Simulation summary

With r²SCAN, we obtain for HfMnCo2 (Fm-3m) an E_above_hull of 0.0 meV/atom, a cohesive energy (E_coh) of 5.10 eV atom⁻¹, an electronic DOS g(E_F) of 0.38 per eV per atom, a γ_bare of 3.60 mJ/(mol K²), a ρ_calc of 10.59 g/cm3 and a formation energy E_f calculated with spin–orbit coupling (SOC) of -0.346 eV atom⁻¹.